Simulation summary

crystal & symmetry & method & remark & result \\
\hline
Be1 Cd4 Se5 & I$\bar{4}$, #82 & r2SCAN + SOC & - & S (undoped, τ ∝ 1/DOS, 900 K) -779 μV/K \\
ordered CaTe$_{0.5}$Se$_{0.25}$S$_{0.25}$ & P2/m, #10 & r2SCAN + SOC & - & S (undoped, τ ∝ 1/DOS, 900 K) 155 μV/K \\
Ba6 Hf5 S16 & I4/mmm, #139 & r2SCAN + SOC & The undoped crystal's own electrons and holes change the coefficient by 10 μV/K or more up to 10¹⁹ per cm³ at 900 K, and the second set's often at heavier doping and lower temperature too. Those values, of which some even have their sign reversed, hang on the gap, and on giving electrons and holes the same relaxation time. r2SCAN usually makes a gap too narrow. HSE06 gives these bands a gap of 1.32 eV & S (undoped, τ ∝ 1/DOS, 600 K) -743 μV/K; S (undoped, τ ∝ 1/DOS, 900 K) -495 μV/K \\
Ca1 Sn5 Te6 & C2/m, #12 & HSE06 + SOC & - & S (undoped, τ ∝ 1/DOS, 300 K) 188 μV/K; S (undoped, τ ∝ 1/DOS, 600 K) 153 μV/K; S (undoped, τ ∝ 1/DOS, 900 K) 107 μV/K \\
Ag1 Lu1 Si1 & P$\bar{6}$2m, #189 & r2SCAN + SOC & The undoped crystal's own electrons and holes change the coefficient by 10 μV/K or more up to 10²¹ per cm³ at 300 K, up to 10²¹ at 600 K and up to 10²¹ at 900 K, and the second set's often at heavier doping and lower temperature too. Those values, of which some even have their sign reversed, hang on the overlap, and on giving electrons and holes the same relaxation time. r2SCAN can close a real gap. HSE06 gives these bands no gap & S (undoped, τ ∝ 1/DOS, 300 K) -18 μV/K; S (undoped, τ ∝ 1/DOS, 600 K) -25 μV/K; S (undoped, τ ∝ 1/DOS, 900 K) -23 μV/K \\
Cl4 Cs2 I2 Pd1 & I4/mmm, #139 & HSE06 + SOC & - & S (undoped, τ ∝ 1/DOS, 900 K) -746 μV/K \\
O4 Pb1 Ti1 & I4$_1$md, #109 & r2SCAN + SOC & - & S (undoped, τ ∝ 1/DOS, 900 K) -806 μV/K \\
Se4 Sn1 Sr3 & Pmm2, #25 & HSE06 + SOC & - & S (undoped, τ ∝ 1/DOS, 600 K) -224 μV/K; S (undoped, τ ∝ 1/DOS, 900 K) -198 μV/K \\
Cu2O & Fd-3m & r2SCAN + SOC & The undoped crystal's own electrons and holes change the coefficient by 10 μV/K or more up to 10¹⁸ per cm³ at 900 K, and the second set's often at heavier doping and lower temperature too. Those values hang on the gap, and on giving electrons and holes the same relaxation time. r2SCAN usually makes a gap too narrow. HSE06 gives these bands a gap of 2.55 eV & S (undoped, τ ∝ 1/DOS, 600 K) -688 μV/K; S (undoped, τ ∝ 1/DOS, 900 K) -562 μV/K \\
Ag2 Se3 Si1 & Cc, #9 & r2SCAN + SOC & - & S (undoped, τ ∝ 1/DOS, 900 K) -793 μV/K \\
Mg1 Sm1 Tl1 & P$\bar{6}$2m, #189 & r2SCAN + SOC & The undoped crystal's own electrons and holes change the coefficient by 10 μV/K or more up to 10²⁰ per cm³ at 300 K, up to 10²⁰ at 600 K and up to 10²¹ at 900 K, and the second set's often at heavier doping and lower temperature too. Those values, of which some even have their sign reversed, hang on the overlap, and on giving electrons and holes the same relaxation time. r2SCAN can close a real gap. In the DFT code and without spin-orbit coupling, HSE06 gives these bands no gap & S (undoped, τ ∝ 1/DOS, 300 K) 1 μV/K; S (undoped, τ ∝ 1/DOS, 600 K) 7 μV/K; S (undoped, τ ∝ 1/DOS, 900 K) 12 μV/K \\
erbium phosphide & Fm$\bar{3}$m, #225 & HSE06 & - & S (undoped, τ ∝ 1/DOS, 300 K) -7 μV/K; S (undoped, τ ∝ 1/DOS, 600 K) -11 μV/K; S (undoped, τ ∝ 1/DOS, 900 K) -14 μV/K \\
cadmium diphosphide & Pna2$_1$, #33 & r2SCAN + SOC & - & S (undoped, τ ∝ 1/DOS, 900 K) -260 μV/K \\
Zr2TiPd4Sb4 & I-42m & r2SCAN + SOC & The undoped crystal's own electrons and holes change the coefficient by 10 μV/K or more up to 10¹⁸ per cm³ at 600 K and up to 10¹⁹ at 900 K, and the second set's often at heavier doping and lower temperature too. Those values hang on the gap, and on giving electrons and holes the same relaxation time. HSE06 gives these bands a gap of 0.79 eV & S (undoped, τ ∝ 1/DOS, 600 K) 221 μV/K; S (undoped, τ ∝ 1/DOS, 900 K) 150 μV/K \\
Ag2 S2 Se2 Sn1 Sr1 & C2, #5 & r2SCAN + SOC & The undoped crystal's own electrons and holes change the coefficient by 10 μV/K or more up to 10¹⁸ per cm³ at 600 K and up to 10¹⁹ at 900 K, and the second set's often at heavier doping and lower temperature too. Those values hang on the gap, and on giving electrons and holes the same relaxation time. r2SCAN usually makes a gap too narrow. HSE06 gives these bands a gap of 0.83 eV & S (undoped, τ ∝ 1/DOS, 300 K) -293 μV/K; S (undoped, τ ∝ 1/DOS, 600 K) -158 μV/K; S (undoped, τ ∝ 1/DOS, 900 K) -93 μV/K \\
Al2 Fe3 Si3 & P$\bar{1}$, #2 & r2SCAN + SOC & The undoped crystal's own electrons and holes change the coefficient by 10 μV/K or more up to 10¹⁹ per cm³ at 600 K and up to 10²⁰ at 900 K, and the second set's often at heavier doping and lower temperature too. Those values hang on the gap, and on giving electrons and holes the same relaxation time. HSE06 gives these bands a gap of 1.00 eV & S (undoped, τ ∝ 1/DOS, 300 K) 690 μV/K; S (undoped, τ ∝ 1/DOS, 600 K) 360 μV/K; S (undoped, τ ∝ 1/DOS, 900 K) 243 μV/K \\
cadmium telluride & P6$_4$22, #181 & r2SCAN + SOC & The undoped crystal's own electrons and holes change the coefficient by 10 μV/K or more up to 10¹⁹ per cm³ at 900 K, and the second set's often at heavier doping and lower temperature too. Those values hang on the gap, and on giving electrons and holes the same relaxation time. r2SCAN usually makes a gap too narrow. HSE06 gives these bands a gap of 0.81 eV & S (undoped, τ ∝ 1/DOS, 300 K) -943 μV/K; S (undoped, τ ∝ 1/DOS, 600 K) -466 μV/K; S (undoped, τ ∝ 1/DOS, 900 K) -306 μV/K \\
2H delafossite copper gallium oxide & - & r2SCAN + SOC & The undoped crystal's own electrons and holes change the coefficient by 10 μV/K or more up to 10¹⁸ per cm³ at 900 K, and the second set's often at heavier doping and lower temperature too. Those values hang on the gap, and on giving electrons and holes the same relaxation time. r2SCAN usually makes a gap too narrow. HSE06 gives these bands a gap of 2.44 eV & S (undoped, τ ∝ 1/DOS, 900 K) -679 μV/K \\
Ba1 Cu1 La1 Se3 & Cmcm, #63 & HSE06 + SOC & - & S (undoped, τ ∝ 1/DOS, 900 K) -900 μV/K \\
ordered InAs$_{0.75}$P$_{0.25}$ & P$\bar{4}$3m, #215 & r2SCAN + SOC & The undoped crystal's own electrons and holes change the coefficient by 10 μV/K or more up to 10¹⁸ per cm³ at 600 K and up to 10¹⁹ at 900 K, and the second set's often at heavier doping and lower temperature too. Those values, of which some even have their sign reversed, hang on the gap, and on giving electrons and holes the same relaxation time. r2SCAN usually makes a gap too narrow. HSE06 gives these bands a gap of 0.57 eV & S (undoped, τ ∝ 1/DOS, 300 K) -414 μV/K; S (undoped, τ ∝ 1/DOS, 600 K) -184 μV/K; S (undoped, τ ∝ 1/DOS, 900 K) -118 μV/K \\
PdTeI2 & P-1 & r2SCAN + SOC & The undoped crystal's own electrons and holes change the coefficient by 10 μV/K or more up to 10¹⁸ per cm³ at 300 K, up to 10²⁰ at 600 K and up to 10²⁰ at 900 K, and the second set's often at heavier doping and lower temperature too. Those values, of which some even have their sign reversed, hang on the gap, and on giving electrons and holes the same relaxation time. r2SCAN usually makes a gap too narrow. HSE06 gives these bands a gap of 0.49 eV & S (undoped, τ ∝ 1/DOS, 300 K) -214 μV/K; S (undoped, τ ∝ 1/DOS, 600 K) -136 μV/K; S (undoped, τ ∝ 1/DOS, 900 K) -106 μV/K \\
Au1 Cu2 S4 Sb1 & I$\bar{4}$2m, #121 & r2SCAN + SOC & The undoped crystal's own electrons and holes change the coefficient by 10 μV/K or more up to 10²⁰ per cm³ at 300 K, up to 10²⁰ at 600 K and up to 10²¹ at 900 K, and the second set's often at heavier doping and lower temperature too. Those values hang on the overlap, and on giving electrons and holes the same relaxation time. r2SCAN can close a real gap. HSE06 gives these bands a gap of 0.34 eV & S (undoped, τ ∝ 1/DOS, 300 K) -55 μV/K; S (undoped, τ ∝ 1/DOS, 600 K) -44 μV/K; S (undoped, τ ∝ 1/DOS, 900 K) -29 μV/K \\
CuPt2S4 & P2/m & HSE06 + SOC & - & S (undoped, τ ∝ 1/DOS, 600 K) -658 μV/K; S (undoped, τ ∝ 1/DOS, 900 K) -391 μV/K \\
anti-Ruddlesden-Popper Ca$_4$Sb$_2$O & - & r2SCAN + SOC & - & S (undoped, τ ∝ 1/DOS, 600 K) -589 μV/K; S (undoped, τ ∝ 1/DOS, 900 K) -407 μV/K \\